formula & space group & system & functional & remark & result \\
\hline
Ba2SrCaSe4 & P2/m & electrons & HSE06 + SOC & - & S (300 K, doping 1e+18 cm⁻³) -475 μV K⁻¹; S (300 K, doping 1e+19 cm⁻³) -284 μV K⁻¹; S (300 K, doping 1e+20 cm⁻³) -121 μV K⁻¹; S (300 K, doping 1e+21 cm⁻³) -31 μV K⁻¹ \\
In1 Li1 Se1 Te1 & No. 9 & - & r2SCAN+rVV10 & - & hole band mass in a direction inclined at 8° to [001] 0.26 m_0; b-axis hole effective mass 1.4 m_0; hole effective mass at 8 degrees from the direction perpendicular to the bc plane 3.6 m_0 \\
P4/nmm SnO(001) on Fd$\bar{3}$m C(100) & - & - & r2SCAN+rVV10 & - & shortest film–substrate distance 2.17 Å \\
monolayer MoTe2 on Ta(111) & - & - & r2SCAN+rVV10 with HSE06 band edges & this method failed a lab check: a barrier's change between two contacts, against spectra & n-type SBH 0.652 eV; p-type SBH 0.724 eV \\
Ba2 Bi1 N1 Ni1 & No. 123 & - & HSE06 & - & computed band gap with SOC 0.00 eV \\
CaGeO3 perovskite & Pnma & -1.5% biaxial strain in the (100) plane & G0W0+BSE & - & refractive index at λ = 589 nm from the Bethe–Salpeter equation 1.939 \\
LaNi2Ga & Pmmn & - & r2SCAN & - & bulk modulus B 87 GPa \\
Hf1 S2 & No. 227 & H$_\text{i}$ defect, growth conditions giving the lowest defect formation energy & r2SCAN with HSE06 band edges & - & defect formation energy ΔH$_{D}$,q (q = +1, E$_{F}$ = E$_{V}$) -0.17 eV; defect formation energy ΔH$_{D}$,q (q = 0, E$_{F}$ = E$_{V}$) 1.26 eV; defect formation energy ΔH$_{D}$,q (q = -1, E$_{F}$ = E$_{V}$) 3.08 eV \\
La1 Pd3 S4(100) surface & No. 223 & terminated by half a layer of LaPd$_{2}$, with PdS$_{4}$ beneath & r2SCAN & - & surface energy per unit area 0.96 J/m2 \\
Cu1 O4 Ru1 & No. 88 & - & HSE06 & - & computed electronic band gap 0.00 eV \\
Bi2 Sr3 Te6 & No. 166 & - & MACE-MPA-0+D3(BJ) (machine-learned potential) & - & single-crystal elastic constant C44 31.86 GPa; VRH Poisson's ratio 0.271 \\
Bi2 Ca1 O6 Pd1 & No. 146 & in the SrPdBi$_{2}$O$_{6}$ lattice & PBEsol & - & lowest optical phonon frequency at Γ (imaginary shown as negative) 65.85 cm⁻¹ \\
C17H20AlNS & P-1 & - & r2SCAN+rVV10 & - & minimum hydrogen–carbon bond distance d$_{min}$ 1.08 Å; minimum nitrogen–carbon bond distance d$_{min}$ 1.32 Å; shortest C–C distance 1.38 Å; minimum carbon–sulfur bond distance d$_{min}$ 1.73 Å; minimum aluminum–carbon bond distance d$_{min}$ 1.98 Å \\
Bi1 Na1 S2 & No. 160 & R3m ordered phase, 55% dissimilar pairs & HSE06 & - & total energy with respect to the R3m configuration with 40% unlike-atom pairs 18.18 meV/atom \\
ordered CdS$_{0.4}$Se$_{0.4}$Te$_{0.2}$ & No. 160 & - & HSE06 & - & average volume per atom 22.8 Å³ per atom \\
Nb6 Rh1 Sb1 & No. 200 & - & r2SCAN & - & average Bader volume of Nb 16.3 Å³; average Bader volume of Rh 21.1 Å³; average Bader volume of Sb 23.0 Å³ \\